Computed values

Within r2SCAN+U, triclinic LiFeMo₂O₈ (lithium iron molybdenum oxide) (space group P1̄) is found to have a n(Fe 3d) per atom summed over filled states of 5.6, an occupied Fe 3d band centre relative to the VBM of -5.53 eV, a n(Mo 4d) per atom summed over filled states of 3.4, an occupied Mo 4d band centre relative to the VBM of -3.78 eV, a n(O 2p) per atom summed over filled states of 4.8 and an occupied O 2p band centre relative to the VBM of -2.26 eV.
Within DFT-PBEsol, Mo3Ir2Ni (space group P-6m2) is found to have an elastic tensor component C33 of 530.0 GPa, an elastic tensor component C44 of 140.9 GPa, a VRH Poisson's ratio of 0.325, a polycrystalline longitudinal sound velocity of 5.667 km s⁻¹, a vt (polycrystal) of 2.886 km s⁻¹ and a Debye temperature ΘD from the average sound velocity of 398.9 K.